Computed values

We ran r²SCAN shifted to the HSE06 gap with spin–orbit coupling on TlBi(CO3)2 [C2/c, no. 15] and found that its refractive index at long wavelengths is 1.94, its electronic permittivity is 3.75, its refractive index at 589 nm is 1.99, its birefringence at long wavelengths is 0.161, its birefringence at 589 nm is 0.179 and its Abbe number is 25.